Computed values

ZrMn2BC (space group Cmcm, No. 63); r2SCAN; optical dielectric constant (real part, 633 nm): 3.0; imaginary part of the dielectric constant at a wavelength of 633 nm: 25
MgAl6O10 (space group Cm, No. 8); r2SCAN; highest linear electro-optical (Pockels) coefficient: 0.12 pm/V; maximum n³r: 0.58 pm/V; maximum electro-optic figure of merit n³r/ε (ε along the field): 0.07 pm/V
Cr2V4Se9 (space group C2/c, No. 15); r2SCAN; density of electronic states at εF: 0.31 per eV per atom
RhSbAs (space group P21/c, No. 14), Vac_Rh; r2SCAN with HSE06 band edges (remark: further charges may be stable); transition level ε(0/-1) measured from the VBM: 0.43 eV; transition level ε(0/-1) measured down from the CBM: 0.16 eV
Ca3(BO3)2 (space group R-3c, No. 167), (10-14) facet; r2SCAN; surface formation energy: 0.83 J/m2
Li3CuF7 (space group Cm, No. 8); r2SCAN; magnetization M: 0.00 Bohr magnetons per atom
Tl3IrF6 (space group Immm, No. 71); r2SCAN; VB1–VB2 splitting: 0.02 eV
ScTiW4 (space group F-43m, No. 216); SevenNet-0 (machine-learned potential); Hill shear modulus: 46.74 GPa; Young's modulus (Voigt–Reuss–Hill average): 130.2 GPa; elastic modulus C11: 258.6 GPa; elastic modulus C12: 174.2 GPa; elastic modulus C44: 50.04 GPa; νH: 0.393